tetragonal NbRu(110) on top of orthorhombic Pb2OClF(010); r2SCAN+rVV10; shortest distance across: 2.43 Å; interface dipole: 0.109 eV
cubic ScSb(100) on top of cubic BaSnO3(100); r2SCAN+rVV10; shortest distance across: 2.28 Å; interface dipole: 0.734 eV